Simulation summary

compound & space group & method & result \\
\hline
KNa2H3 & Immm & DFT (r2SCAN) & unit-cell volume 206.5 Å³; number of formula units Z 2 \\
ordered CdSe0.5Te0.5 & No. 156 & DFT (PBE) & unit-cell volume (12 atoms) 395.4 Å³ \\
Ba2ZnGe2O7 & P-421m & hybrid DFT (HSE06) & unit-cell volume 391.7 Å³; number of atoms in the cell 24 \\
rhodium trifluoride & No. 227 & DFT (r2SCAN) & unit-cell volume 1083 Å³; number of formula units Z 16 \\
PdTiGe2 & No. 31 & PET-OMat-S (machine-learned potential) & unit-cell volume (8 atoms) 131.2 Å³ \\
W3V & No. 123 & WC & unit-cell volume (4 atoms) 60.30 Å³ \\
PdNiRh4Ti2 & No. 65 & DFT (PBEsol) & unit-cell volume 215.2 Å³; number of formula units Z 2 \\
wurtzite-stannite HgCu2GeS4 & No. 31 & DFT (PBEsol) & unit-cell volume 311.9 Å³; number of atoms in the cell 16 \\
Sn6SSe3Te2 & No. 12 & DFT (r2SCAN) & unit-cell volume (24 atoms) 683.5 Å³ \\
PaAuBa2S5 & No. 36 & r2SCAN+rVV10 & unit-cell volume 936.4 Å³; number of formula units Z 4 \\
In2V13 & No. 123 & DFT (r2SCAN) & unit-cell volume 227.1 Å³; number of formula units Z 1 \\
CrAlZn3N4 & No. 10 & DFT (r2SCAN) & unit-cell volume (18 atoms) 192.6 Å³ \\